{"formula": "GeSi₂As₃", "sg": "No. 12", "xc": "r²SCAN+rVV10", "energy above hull [meV/atom]": 8, "cohesive energy [eV/atom]": 3.90, "density [g/cm³]": 4.22}
{"formula": "Hf₁₆.₆₇Si₁₆.₆₇O₆₆.₆₇ glass (at.%)", "case": "Al interstitial defect (Alᵢ), mean across sites", "xc": "hybrid DFT (HSE06)", "remark": "this method failed its lab check; a learned potential made the glass", "transition level above valence band (+3/+2) [eV]": 3.94, "transition level below conduction band (+3/+2) [eV]": 2.00, "transition level above valence band (+2/+1) [eV]": 3.47, "transition level below conduction band (+2/+1) [eV]": 2.47, "transition level above valence band (+3/+1) [eV]": 3.71, "transition level below conduction band (+3/+1) [eV]": 2.23}
{"formula": "BaSrCu₂S₃", "sg": "No. 107", "xc": "DFT (r2SCAN)", "net moment [μB per atom]": 0.00}
{"formula": "CuAlTe0.5Se1.5", "sg": "I-42d", "case": "random alloy", "xc": "hybrid DFT (HSE06)", "theoretical band gap with spin-orbit coupling [eV]": 2.07, "theoretical gap bowing [eV]": 1.05}
{"formula": "MnInF₃", "sg": "No. 2", "xc": "r²SCAN+U+rVV10", "electrons per atom (filled shells, F 2p)": 5.7, "band centre from the valence band top (filled shells, F 2p) [eV]": -5.80}
{"formula": "Y₂ZrGeTe₆", "sg": "No. 43", "xc": "r²SCAN+rVV10", "net moment [μB per atom]": 0.00}
{"formula": "Hg₂Mo₂O₇", "sg": "No. 2", "case": "absolute temperature 600 K", "xc": "DFT (r2SCAN)", "frequency below which heat is carried in 100 nm grains (50%) [cm-1]": 62, "frequency below which heat is carried in 100 nm grains (90%) [cm-1]": 765}
{"formula": "Sr₃IrO₆", "sg": "No. 148", "xc": "DFT (r2SCAN)", "gap slope with pressure [meV/GPa]": -10.6, "theoretical gap slope with log volume [eV]": 1.05, "theoretical least direct gap slope with log volume [eV]": 0.49, "log moment slope with log volume": 0.08, "hydrostatic bulk modulus [GPa]": 99.5}
{"formula": "Y₃Ir₂In₃", "sg": "No. 189", "xc": "DFT (r2SCAN)", "bulk modulus [GPa]": 92}
{"formula": "Na₁₄Mg₂Te₉", "sg": "No. 147", "case": "Mg self-interstitial (Mgᵢ)", "xc": "hybrid DFT (HSE06)", "remark": "further charges may be stable", "transition level above valence band (+2/0) [eV]": 2.23, "transition level below conduction band (+2/0) [eV]": 0.80}
{"formula": "BaZrO₃(100) (Pm3̄m) on a BaHfN₂(001) (P4/nmm) substrate", "xc": "r²SCAN+rVV10 with HSE06 band edges", "valence offset (film less substrate) [eV]": -1.55, "conduction offset (film less substrate) [eV]": 0.98}
{"formula": "Pb₈SSe₃Te₄", "sg": "No. 166", "xc": "GAM", "energy of formation [eV per atom]": -0.36}